{"formula": "Sr2MgWO6", "sg": "I4/m", "xc": "r²SCAN", "CV at 50 K [J/(mol K)]": 39, "CV at 100 K [J/(mol K)]": 92, "CV at 200 K [J/(mol K)]": 160, "CV at 298 K [J/(mol K)]": 195, "CV at 600 K [J/(mol K)]": 232, "CV at 1000 K [J/(mol K)]": 243}
{"formula": "monoclinic KVS2O8", "sg": "C2/m, #12", "xc": "r²SCAN+U", "CV at 50 K [J/(mol K)]": 42, "CV at 100 K [J/(mol K)]": 92, "CV at 200 K [J/(mol K)]": 155, "CV at 298 K [J/(mol K)]": 196, "CV at 600 K [J/(mol K)]": 257, "CV at 1000 K [J/(mol K)]": 282}
{"formula": "hexagonal Ga9Tl3O2S13", "sg": "P-6, #174", "xc": "r²SCAN", "CV at 50 K [J/(mol K)]": 202, "CV at 100 K [J/(mol K)]": 356, "CV at 200 K [J/(mol K)]": 526, "CV at 298 K [J/(mol K)]": 594, "CV at 600 K [J/(mol K)]": 651, "CV at 1000 K [J/(mol K)]": 664}
{"formula": "monoclinic Ca5SrSe6", "sg": "C2/m, #12", "xc": "r²SCAN+rVV10", "CV at 50 K [J/(mol K)]": 94, "CV at 100 K [J/(mol K)]": 206, "CV at 200 K [J/(mol K)]": 270, "CV at 298 K [J/(mol K)]": 286, "CV at 600 K [J/(mol K)]": 296, "CV at 1000 K [J/(mol K)]": 298}
{"formula": "orthorhombic GaRbH2", "sg": "Pnma, #62", "xc": "r²SCAN", "CV at 50 K [J/(mol K)]": 28.0, "CV at 100 K [J/(mol K)]": 42.0, "CV at 200 K [J/(mol K)]": 56.0, "CV at 298 K [J/(mol K)]": 66.0, "CV at 600 K [J/(mol K)]": 83.2, "CV at 1000 K [J/(mol K)]": 92.0}
{"formula": "tetragonal GaInAg2Se4", "sg": "I-4, #82", "xc": "r²SCAN+rVV10", "CV at 50 K [J/(mol K)]": 86.4, "CV at 100 K [J/(mol K)]": 144.8, "CV at 200 K [J/(mol K)]": 181.6, "CV at 298 K [J/(mol K)]": 191.2, "CV at 600 K [J/(mol K)]": 197.6, "CV at 1000 K [J/(mol K)]": 198.4}
{"formula": "orthorhombic CaSe2O5", "sg": "Pbcn, #60", "xc": "r²SCAN", "CV at 50 K [J/(mol K)]": 39.2, "CV at 100 K [J/(mol K)]": 79.2, "CV at 200 K [J/(mol K)]": 128.0, "CV at 298 K [J/(mol K)]": 153.6, "CV at 600 K [J/(mol K)]": 184.0, "CV at 1000 K [J/(mol K)]": 193.6}
{"formula": "trigonal FeLa6Ge2S14", "sg": "P3, #143", "xc": "r²SCAN", "CV at 50 K [J/(mol K)]": 152, "CV at 100 K [J/(mol K)]": 331, "CV at 200 K [J/(mol K)]": 481, "CV at 298 K [J/(mol K)]": 527, "CV at 600 K [J/(mol K)]": 561, "CV at 1000 K [J/(mol K)]": 568}
{"formula": "rhombohedral Pu3BiNa4S8", "sg": "R-3m, #166", "xc": "r²SCAN", "CV at 50 K [J/(mol K)]": 123, "CV at 100 K [J/(mol K)]": 261, "CV at 200 K [J/(mol K)]": 354, "CV at 298 K [J/(mol K)]": 378, "CV at 600 K [J/(mol K)]": 394, "CV at 1000 K [J/(mol K)]": 397}
{"formula": "triclinic CuTb2Ge4O12", "sg": "P-1, #2", "xc": "r²SCAN", "CV at 50 K [J/(mol K)]": 63, "CV at 100 K [J/(mol K)]": 158, "CV at 200 K [J/(mol K)]": 281, "CV at 298 K [J/(mol K)]": 350, "CV at 600 K [J/(mol K)]": 431, "CV at 1000 K [J/(mol K)]": 458}
{"formula": "shandite SnInCo3S2", "xc": "r²SCAN", "CV at 50 K [J/(mol K)]": 39.2, "CV at 100 K [J/(mol K)]": 90.3, "CV at 200 K [J/(mol K)]": 139.3, "CV at 298 K [J/(mol K)]": 156.1, "CV at 600 K [J/(mol K)]": 169.4, "CV at 1000 K [J/(mol K)]": 172.9}
{"formula": "orthorhombic VBa2O3F", "sg": "Pmmn, #59", "xc": "r²SCAN+U", "CV at 50 K [J/(mol K)]": 35.0, "CV at 100 K [J/(mol K)]": 81.2, "CV at 200 K [J/(mol K)]": 129.5, "CV at 298 K [J/(mol K)]": 149.8, "CV at 600 K [J/(mol K)]": 167.3, "CV at 1000 K [J/(mol K)]": 172.2}
{"formula": "LaTaO4", "sg": "P2/c", "xc": "r²SCAN", "CV at 50 K [J/(mol K)]": 21.0, "CV at 100 K [J/(mol K)]": 52.8, "CV at 200 K [J/(mol K)]": 94.8, "CV at 298 K [J/(mol K)]": 116.4, "CV at 600 K [J/(mol K)]": 139.2, "CV at 1000 K [J/(mol K)]": 145.8}
{"formula": "kröhnkite-type Na2Cd(SO4)2·2H2O", "xc": "r²SCAN", "CV at 50 K [J/(mol K)]": 70, "CV at 100 K [J/(mol K)]": 144, "CV at 200 K [J/(mol K)]": 228, "CV at 298 K [J/(mol K)]": 285, "CV at 600 K [J/(mol K)]": 374, "CV at 1000 K [J/(mol K)]": 418}
{"formula": "Ni2WSe4", "sg": "I-42m", "xc": "r²SCAN+rVV10", "CV at 50 K [J/(mol K)]": 60.9, "CV at 100 K [J/(mol K)]": 111.3, "CV at 200 K [J/(mol K)]": 151.9, "CV at 298 K [J/(mol K)]": 163.8, "CV at 600 K [J/(mol K)]": 171.5, "CV at 1000 K [J/(mol K)]": 173.6}
{"formula": "rhombohedral K3SbSe4", "sg": "R3c, #161", "xc": "r²SCAN+rVV10", "CV at 50 K [J/(mol K)]": 95.2, "CV at 100 K [J/(mol K)]": 153.6, "CV at 200 K [J/(mol K)]": 184.8, "CV at 298 K [J/(mol K)]": 192.8, "CV at 600 K [J/(mol K)]": 197.6, "CV at 1000 K [J/(mol K)]": 199.2}
{"formula": "SrSn3S4", "sg": "Pm", "xc": "r²SCAN+rVV10", "CV at 50 K [J/(mol K)]": 73.6, "CV at 100 K [J/(mol K)]": 135.2, "CV at 200 K [J/(mol K)]": 177.6, "CV at 298 K [J/(mol K)]": 188.8, "CV at 600 K [J/(mol K)]": 196.8, "CV at 1000 K [J/(mol K)]": 198.4}
{"formula": "buckhornite (AuBiPb2Te2S3)", "xc": "r²SCAN+rVV10", "CV at 50 K [J/(mol K)]": 112.5, "CV at 100 K [J/(mol K)]": 171.9, "CV at 200 K [J/(mol K)]": 207.9, "CV at 298 K [J/(mol K)]": 216.9, "CV at 600 K [J/(mol K)]": 222.3, "CV at 1000 K [J/(mol K)]": 224.1}
{"formula": "triclinic VCl3", "sg": "P-1, #2", "xc": "r²SCAN+U+rVV10", "CV at 50 K [J/(mol K)]": 22.8, "CV at 100 K [J/(mol K)]": 52.8, "CV at 200 K [J/(mol K)]": 81.6, "CV at 298 K [J/(mol K)]": 90.8, "CV at 600 K [J/(mol K)]": 97.2, "CV at 1000 K [J/(mol K)]": 98.8, "experiment": "VCl3 (R-3): heat capacity = 93.17 J/(mol K) (298 K)"}
{"formula": "yellow-phase SnCsI3", "xc": "r²SCAN+rVV10", "CV at 50 K [J/(mol K)]": 94.0, "CV at 100 K [J/(mol K)]": 115.0, "CV at 200 K [J/(mol K)]": 122.0, "CV at 298 K [J/(mol K)]": 123.5, "CV at 600 K [J/(mol K)]": 124.5, "CV at 1000 K [J/(mol K)]": 124.5}
{"formula": "AgSiF6", "sg": "P-1", "xc": "r²SCAN", "CV at 50 K [J/(mol K)]": 32.8, "CV at 100 K [J/(mol K)]": 68.8, "CV at 200 K [J/(mol K)]": 122.4, "CV at 298 K [J/(mol K)]": 152.8, "CV at 600 K [J/(mol K)]": 184.8, "CV at 1000 K [J/(mol K)]": 193.6}
{"formula": "trigonal CuEuTeO6", "sg": "P-31c, #163", "xc": "r²SCAN", "CV at 50 K [J/(mol K)]": 26.1, "CV at 100 K [J/(mol K)]": 67.5, "CV at 200 K [J/(mol K)]": 132.3, "CV at 298 K [J/(mol K)]": 169.2, "CV at 600 K [J/(mol K)]": 207.9, "CV at 1000 K [J/(mol K)]": 217.8}
{"formula": "YBO3", "sg": "R-3c", "xc": "r²SCAN", "CV at 50 K [J/(mol K)]": 13.0, "CV at 100 K [J/(mol K)]": 35.0, "CV at 200 K [J/(mol K)]": 64.0, "CV at 298 K [J/(mol K)]": 81.0, "CV at 600 K [J/(mol K)]": 106.5, "CV at 1000 K [J/(mol K)]": 117.0}
{"formula": "Rb4K3Au3O2", "sg": "Immm", "xc": "r²SCAN", "CV at 50 K [J/(mol K)]": 190, "CV at 100 K [J/(mol K)]": 246, "CV at 200 K [J/(mol K)]": 281, "CV at 298 K [J/(mol K)]": 290, "CV at 600 K [J/(mol K)]": 298, "CV at 1000 K [J/(mol K)]": 299}
{"formula": "rhombohedral BaPH", "sg": "R3m, #160", "xc": "r²SCAN", "CV at 50 K [J/(mol K)]": 22.8, "CV at 100 K [J/(mol K)]": 39.3, "CV at 200 K [J/(mol K)]": 52.8, "CV at 298 K [J/(mol K)]": 58.8, "CV at 600 K [J/(mol K)]": 65.4, "CV at 1000 K [J/(mol K)]": 69.6}
{"formula": "cubic Ti4CN3", "sg": "Pm-3m, #221", "xc": "r²SCAN", "CV at 50 K [J/(mol K)]": 6.4, "CV at 100 K [J/(mol K)]": 40.0, "CV at 200 K [J/(mol K)]": 105.6, "CV at 298 K [J/(mol K)]": 143.2, "CV at 600 K [J/(mol K)]": 182.4, "CV at 1000 K [J/(mol K)]": 192.8}
{"formula": "monoclinic CuLaSe2", "sg": "P2/m, #10", "xc": "r²SCAN+rVV10", "CV at 50 K [J/(mol K)]": 41.6, "CV at 100 K [J/(mol K)]": 75.6, "CV at 200 K [J/(mol K)]": 92.8, "CV at 298 K [J/(mol K)]": 96.4, "CV at 600 K [J/(mol K)]": 98.8, "CV at 1000 K [J/(mol K)]": 99.6}
{"formula": "tetragonal ordered In0.5Al0.5P", "sg": "P-4m2, #115", "xc": "r²SCAN", "CV at 50 K [J/(mol K)]": 9.8, "CV at 100 K [J/(mol K)]": 21.4, "CV at 200 K [J/(mol K)]": 36.8, "CV at 298 K [J/(mol K)]": 43.0, "CV at 600 K [J/(mol K)]": 48.0, "CV at 1000 K [J/(mol K)]": 49.2}
{"formula": "orthorhombic GaScSr2O5", "xc": "r²SCAN", "CV at 50 K [J/(mol K)]": 32.4, "CV at 100 K [J/(mol K)]": 86.4, "CV at 200 K [J/(mol K)]": 151.2, "CV at 298 K [J/(mol K)]": 181.8, "CV at 600 K [J/(mol K)]": 211.5, "CV at 1000 K [J/(mol K)]": 219.6}
{"formula": "cubic ordered InAs0.75P0.25", "sg": "P-43m, #215", "xc": "r²SCAN+rVV10", "CV at 50 K [J/(mol K)]": 17.4, "CV at 100 K [J/(mol K)]": 32.2, "CV at 200 K [J/(mol K)]": 43.6, "CV at 298 K [J/(mol K)]": 46.8, "CV at 600 K [J/(mol K)]": 49.0, "CV at 1000 K [J/(mol K)]": 49.6}
{"formula": "monoclinic UCd2O5", "sg": "C2/c, #15", "xc": "r²SCAN", "CV at 50 K [J/(mol K)]": 44.8, "CV at 100 K [J/(mol K)]": 89.6, "CV at 200 K [J/(mol K)]": 141.6, "CV at 298 K [J/(mol K)]": 165.6, "CV at 600 K [J/(mol K)]": 189.6, "CV at 1000 K [J/(mol K)]": 196.0}
{"formula": "monoclinic Ta2Mg3O8", "sg": "C2/c, #15", "xc": "r²SCAN", "CV at 50 K [J/(mol K)]": 34, "CV at 100 K [J/(mol K)]": 90, "CV at 200 K [J/(mol K)]": 182, "CV at 298 K [J/(mol K)]": 237, "CV at 600 K [J/(mol K)]": 296, "CV at 1000 K [J/(mol K)]": 313}